DFT results

We ran MPB, on r2SCAN with the gap of HSE06 on AgMg2InSe4 (space group Cm) and found that its minimum center-to-center spacing of two waveguides at a wavelength of 1310 nm is 1451 nm.